Computed values

When KSrTaS4 (No. 11) is calculated with r²SCAN+rVV10, the unit cell volume is 392.0 Å³ and the number of atoms in the cell is 14.